Simulation summary

According to r2SCAN, BaSr(CN2)Cl2 in Cm has a formation energy from the elements of -1.82 eV/atom.
According to r2SCAN, W3Ru3Cd in Pm has a formation energy from the elements of 0.06 eV/atom.
According to revPBE+D3, CrB-type NbB in Cmcm has a formation energy from the elements of -0.89 eV/atom.
At the r2SCAN level, Rb3PaF8 in I4/mmm shows a formation energy from the elements of -3.64 eV/atom.
At the r²SCAN+rVV10 level, Ba2Ag5Sn3 in P4mm shows a formation energy from the elements of -0.36 eV/atom.
At the r²SCAN+U level, MgZnMnO4 in Imma shows a formation energy from the elements of -2.21 eV/atom.
At the r²SCAN+rVV10 level, K4TlNp3Se8 in R-3m shows a formation energy from the elements of -1.55 eV/atom.
According to r2SCAN, Ba2ZnSn3 in Fmmm has a formation energy from the elements of -0.65 eV/atom.
At the r²SCAN+rVV10 level, Cs2Na2CeSe4 in C2/m shows a formation energy from the elements of -1.55 eV/atom.
At the r2SCAN level, La5Fe3Al2 in I2_13 shows a formation energy from the elements of 0.01 eV/atom.
At the vdW-DF-C09 level, Lu6Te2S in C2/m (remark: doubtful: it includes the strain energy of another functional's geometry) shows a formation energy from the elements of -0.84 eV/atom.
At the r²SCAN+rVV10 level, InSnAs in P-3m1 shows a formation energy from the elements of -0.14 eV/atom.